Calculated properties

## trigonal Al$_2$As$_2$Te$_5$ (P-3m1)
vdW-DF-cx results
magnetization M: 0.00 μB per atom